Simulation summary

Calculations on intermetallic MoIrCo3Ni3 in P-4m2, no. 115 with PBEsol yield a cell volume V (8 atoms) of 90.49 Å³.

Calculations on α-Cd3P2 in P42/nmc with HSE06 yield a cell volume V of 957.2 Å³ and a number of atoms in the cell of 40.

Calculations on the manganese oxide Mn15O16 in Cmmm, no. 65 with r²SCAN+U yield a cell volume V (62 atoms) of 690.7 Å³ and a volume per atom of 11.14 Å³.

With PET-MAD-S 1.6 (machine-learned potential), we obtain for mercury indium selenide in I-4, no. 82 a cell volume V (14 atoms) of 411.7 Å³.

Calculations on the lutetium silver telluride LuAgTe2 in P-421m, no. 113 with HSE06 yield a cell volume V of 231.1 Å³ and a number of formula units Z of 2.

Calculations on the zirconium vanadium fluoride ZrVF6 in I4/mmm, no. 139 with PBEsol yield a cell volume V (16 atoms) of 263.8 Å³ and a volume per atom of 16.48 Å³.

Calculations on TaZnAl4 in Pmmm with r2SCAN yield a cell volume V (6 atoms) of 95.04 Å³.

With r2SCAN, we obtain for half-Heusler MgCuBi in F-43m a cell volume V of 258.1 Å³ and a number of atoms in the cell of 12.

With PBEsol, we obtain for InAlN2 in P3m1 a cell volume V of 51.61 Å³ and a number of formula units Z of 1.

Calculations on lanthanum vanadite in Pm-3m, no. 221 with TPSS (remark: not the ground state; doubtful) yield a cell volume V (5 atoms) of 59.62 Å³ and a volume per atom of 11.92 Å³.

Calculations on the manganese zinc gallium phosphide MnZn2Ga2P4 in Cm, no. 8 with r²SCAN+rVV10 yield a cell volume V (36 atoms) of 688.0 Å³.

Calculations on KAg23YNi7F48 in P-1 with r²SCAN+U yield a cell volume V of 1100 Å³, a number of atoms in the cell of 80 and a volume per atom of 13.75 Å³.